First-principles data

Crystal, Symmetry, Theory, Remark, Result
KHf8Os6Au4, P4/mmm, r2SCAN meta-GGA, -, volume of the unit cell (Z = 1) 386.5 Å³; volume per atom 20.34 Å³
GeSi2N4, "Pm, No. 6", SevenNet-0 (machine-learned potential), -, unit cell volume 157.5 Å³; number of atoms in the cell 14; volume per atom 11.25 Å³
GaNbO2, P21, r2SCAN meta-GGA, -, unit-cell volume 1154 Å³; number of atoms in the cell 80
ZrTa3C4, "Pmmm, No. 47", PET-MAD-S 1.6 (machine-learned potential), -, unit cell volume 92.44 Å³; number of atoms in the cell 8
B2 CoHf, -, DFT (PBE), not the ground state, unit cell volume (Z = 1) 31.63 Å³; volume per atom 15.82 Å³
Ga4Hf, "Im-3m, No. 229", DFT (PBE), -, unit cell volume (Z = 2) 247.4 Å³
VRuO5, "P4/n, No. 85", r2SCAN+rVV10, -, cell volume (14 atoms) 161.8 Å³
Na3VAs2Cl2, Fmm2, PET-OMat-S (machine-learned potential), -, conventional cell volume 951.3 Å³; number of formula units Z 4; volume per atom 29.73 Å³
PrTeCl, "P4/nmm, No. 129", PET-OMat-S (machine-learned potential), -, unit cell volume 168.2 Å³; number of atoms in the cell 6
CaSr2F6, "Immm, No. 71", r2SCAN meta-GGA, -, unit cell volume (Z = 2) 274.3 Å³; volume per atom 15.24 Å³
ordered Sr0.5Ca1.5Cu, "C2/m, No. 12", r2SCAN meta-GGA, -, volume of the unit cell (24 atoms) 776.2 Å³
L12 GaPt3, -, r2SCAN meta-GGA, -, cell volume V (Z = 1) 59.81 Å³; volume per atom 14.95 Å³
PbGe2Si5, "Fmm2, No. 42", optB88-vdW, -, volume of the conventional unit cell 754.9 Å³; number of atoms in the cell 32
In4P3Bi, "I-42m, No. 121", HSE06 hybrid DFT, -, cell volume 452.5 Å³; number of atoms in the cell 16; volume per atom 28.28 Å³
GaVO3, "P63/mmc, No. 194", DFT (PBEsol), -, conventional cell volume 102.8 Å³; number of atoms in the cell 10
Ta2H3, "Pn-3m, No. 224", r2SCAN meta-GGA, -, cell volume (10 atoms) 88.20 Å³; volume per atom 8.820 Å³